Calculated properties

formula	space group	system	theory	remark	result
As3SbSi2Zn2(11-1) surface	C2	ZnAs-terminated, with SiAs beneath and, on the other side, ZnSiSbAs-terminated, with SiAs beneath	r2SCAN meta-GGA	-	γ_avg 0.72 J m⁻²; empty surface state depth below E_C 0.55 eV; average of the principal surface stresses (mean of both faces, tension positive) 0.8 N/m
RuCuSb6 (ruthenium copper antimonide)	C2/m	-	r2SCAN+rVV10	-	Ru 4d PDOS per atom integrated over occupied states 7.6; E_F-referenced center of mass of the occupied Ru 4d partial DOS -2.46 eV; Cu 3d PDOS per atom integrated over occupied states 9.7; E_F-referenced center of mass of the occupied Cu 3d partial DOS -4.02 eV; Sb 5s PDOS per atom integrated over occupied states 1.7; E_F-referenced center of mass of the occupied Sb 5s partial DOS -9.51 eV
Ti-Ni-Zn compound Ti3Ni4Zn	R-3m	(01-12) facet, Ni-terminated, with 2 Ti beneath	r2SCAN meta-GGA	-	vacuum work function 3.67 eV
Pd3Zn	I4/mmm	-	r2SCAN meta-GGA	-	calculated density 10.98 g/cm³; average nearest-neighbor distance 2.731 Å; cell length a 3.898 Å; c-axis lattice parameter 7.655 Å; average distance from the Zn site to its 12 nearest neighbors 2.740 Å
DyWC2 (dysprosium tungsten carbide)	Pnma	-	r2SCAN meta-GGA	-	single-crystal elastic constant C11 404 GPa; single-crystal elastic constant C12 138 GPa; single-crystal elastic constant C13 146 GPa; single-crystal elastic constant C22 321 GPa; single-crystal elastic constant C23 154 GPa; single-crystal elastic constant C33 392 GPa
Eu3H4O5	P-3m1	-	r2SCAN+rVV10	-	plasma frequency 0.63 eV; rms electron group velocity at E_F 1.04 ×10⁵ m/s; ρ_0 × λ 196 ×10⁻¹⁶ Ω m²; minimum plasma frequency 0.32 eV; maximum plasma frequency 0.74 eV; ρλ product along the best axis 140 ×10⁻¹⁶ Ω m²
bytízite (Cu3SbSe3)	-	Se vacancy defect, defect on 8d at 0.16, 0.06, 0.84, under the growth conditions where it forms most easily	r2SCAN with HSE06 band edges	further charges may be stable	formation energy (E_F = E_g/2) 1.72 eV
MgMnRh2	P4/mmm	Fe substituting for Mn, 1 in 8	optB88-vdW	-	average DOS within approximately ±0.4 eV of the Fermi level 0.690 states/eV per atom; spin polarisation of the electronic states near the Fermi level -5.90 %; net μ_spin per cell 0.205 μB; maximum atom-resolved spin moment 3.289 μB